Formula & Space group & Functional & Remark & Optical absorption edge at 1 μm⁻¹ (direct transitions only) [eV] & Calculated E_onset − Eg [eV] & Optical absorption edge at 10 μm⁻¹ (direct transitions only) [eV] & Linear absorption coefficient (direct transitions, 589 nm) [per μm] & Photovoltaic efficiency limit of a 0.5 μm film from direct optical transitions [%] \\
\hline
C17H21BrO & P21, No. 4 & r²SCAN+rVV10 shifted to the HSE06 gap & - & 4.88 & 0.33 & 5.16 & 0.00 & 0.0 \\
Cs2Y2NpS6 & C2/m, No. 12 & r²SCAN+rVV10 shifted to the HSE06 gap & - & 3.23 & 0.19 & 4.00 & 0.00 & 1.5 \\
CrPaSiO6 & P-31c, No. 163 & r²SCAN+U shifted to the HSE06 gap & - & 4.03 & 0.15 & 4.77 & 0.00 & 0.0 \\
C13H11N3O2S & P-1 & r²SCAN+rVV10 shifted to the HSE06 gap & - & 4.10 & 0.08 & 4.33 & 0.00 & 0.0 \\
Pb5Zr3Ti2O15 & R3m, No. 160 & r²SCAN shifted to the HSE06 gap & - & 3.91 & 0.02 & 4.42 & 0.00 & 0.1 \\
Ca4S3Cl2 & C2/m, No. 12 & r²SCAN+rVV10 shifted to the HSE06 gap & - & 4.44 & 0.40 & 4.77 & 0.00 & 0.0 \\
DyHBr2 & R3m, No. 160 & r²SCAN+rVV10 shifted to the HSE06 gap & 4f levels left out & 4.76 & 0.12 & 4.92 & 0.00 & 0.0 \\
NaLiCu2I4 & I-42m & r²SCAN+rVV10 shifted to the HSE06 gap & - & 3.46 & 0.03 & 4.36 & 0.00 & 1.4 \\
C20H15Br2NO & P-1, No. 2 & r²SCAN+rVV10 shifted to the HSE06 gap & - & 3.23 & 0.07 & 3.25 & 0.00 & 2.2 \\
Sb7O5F11 & C2, No. 5 & r²SCAN shifted to the HSE06 gap & - & 5.18 & 0.12 & 5.37 & 0.00 & 0.0 \\
Li3BiMnO6 & C2, No. 5 & r²SCAN+U shifted to the HSE06 gap & - & 3.74 & 0.15 & 3.93 & 0.00 & 0.5 \\
Sr2PdHfO6 & P21/c, No. 14 & r²SCAN shifted to the HSE06 gap & - & 3.21 & 0.15 & 3.56 & 0.00 & 2.8 \\